First-principles data

According to PET-OMAD-S (machine-learned potential), tetragonal ZnInGaTe₄ [I4̄] has a cell volume V (Z = 2) of 434.9 Å³ and a volume per atom of 31.06 Å³.
At the r²SCAN level, orthorhombic Ti₅NbO₁₀ [Amm2] shows a cell volume V of 375.3 Å³ and a number of atoms in the cell of 32.
According to AM05, hexagonal Ta₄AlGeC₂ [P6̄m2] has a cell volume V of 111.9 Å³, a number of atoms in the cell of 8 and a volume per atom of 13.98 Å³.
At the r²SCAN-L level, rhombohedral AlGa₂B₆ [R3̄m] shows a cell volume V (hexagonal axes, 27 atoms) of 245.7 Å³.
According to r²SCAN, tetragonal PaOSe [P4/nmm] has a cell volume V of 109.0 Å³ and a number of atoms in the cell of 6.
According to r²SCAN, CaCu2O4 [Ccce] has a cell volume V of 353.1 Å³ and a number of formula units Z of 4.
According to PBEsol, full-Heusler HfNi2Sn [Fm-3m] has a cell volume V (16 atoms) of 237.5 Å³.
At the PET-OMat-S (machine-learned potential) level, tetragonal Zn₂TeS [P4̄m2] shows a cell volume V of 98.73 Å³ and a number of atoms in the cell of 4.
At the r²SCAN level, monoclinic VMoSiGe₃ [Cm] shows a cell volume V of 171.6 Å³, a number of formula units Z of 2 and a volume per atom of 14.30 Å³.
According to MS-B86bl, CaFe2As2 [P-3m1] (remark: not the ground state) has a cell volume V of 95.16 Å³ and a number of formula units Z of 1.
At the PET-OMat-S (machine-learned potential) level, Cd3Mg2Se3TeS [Cm] shows a cell volume V (20 atoms) of 580.4 Å³.
According to PBE, rhombohedral Li₄RuCo₃O₈ [R3̄m] has a cell volume V (hexagonal axes, Z = 3) of 413.6 Å³.